Within DFT (LDA), a 2D sheet of ordered Ga0.5Al0.5Se0.5S0.5 in No. 164 (2 layers) is found to have a VBM depth below vacuum of 6.3 eV.
Within r2SCAN with HSE06 band edges, Sm vacancy in RbSmO2 in R-3m (in the growth that favours it most) is found to have an E_form (E_F at midgap) of 1.34 eV.